{"compound": "P-4m2 Si3Ge(112) [diamond structure (110)] on Fm-3m SnTe(110)", "method": "r2SCAN+rVV10 with HSE06 band edges", "valence offset (film less substrate) [eV]": -0.440, "conduction offset (film less substrate) [eV]": 0.130}
{"compound": "film of hexagonal WS2 (0001) on rhombohedral B6As (0001), fit 2", "method": "r2SCAN+rVV10 with HSE06 band edges", "valence offset (film less substrate) [eV]": 2.15, "conduction offset (film less substrate) [eV]": 0.266}
{"compound": "film of spinel MgSc2S4 (100) on orthorhombic Ca2Ge (001), fit 2", "method": "r2SCAN+rVV10 with HSE06 band edges", "valence offset (film less substrate) [eV]": -2.39, "conduction offset (film less substrate) [eV]": -0.477}
{"compound": "P63mc ZnO(11-20) on I41/amd TiO2(112)", "method": "r2SCAN+rVV10 with HSE06 band edges", "valence offset (film less substrate) [eV]": 0.35, "conduction offset (film less substrate) [eV]": -0.72, "experiment": "the interface of TiO2 with ZnO: valence band offset = 0.06 eV (ZnO's edge is the higher, nanostructure, ZnO nanosheets on rutile TiO2 nanowires, XPS), conduction band offset = 0.1 eV (ZnO's edge is the higher, nanostructure, ZnO nanosheets on rutile TiO2 nanowires, XPS and optical gaps)"}
{"compound": "film of orthorhombic YF3 (010) on orthorhombic Zn2SnO4 (100) [spinel (110)]", "method": "r2SCAN+rVV10 with HSE06 band edges", "valence offset (film less substrate) [eV]": -3.22, "conduction offset (film less substrate) [eV]": 4.28}
{"compound": "film of rhombohedral CrBr3 (0001) on cubic Cs2GeF6 (111)", "method": "r2SCAN+rVV10 with HSE06 band edges", "valence offset (film less substrate) [eV]": 2.28, "conduction offset (film less substrate) [eV]": -3.51}
{"compound": "film of rhombohedral BaSiF6 (11-20) on anti-Ruddlesden–Popper Ca4Bi2O (001)", "method": "r2SCAN+rVV10 with HSE06 band edges", "valence offset (film less substrate) [eV]": -7.84, "conduction offset (film less substrate) [eV]": 1.55}
{"compound": "Pn-3m Cu2O(111) on I41/amd CaCrO4(110)", "method": "r2SCAN+rVV10 with HSE06 band edges", "valence offset (film less substrate) [eV]": 2.45, "conduction offset (film less substrate) [eV]": 0.84}